| Formula | Space group | Theory | Electrons per atom (filled shells, Zn 3d) | Band centre from the Fermi level (filled shells, Zn 3d) [eV] |
|---|---|---|---|---|
| ZnCuRuSc | Pmmm | r2SCAN | 9.9 | -7.37 |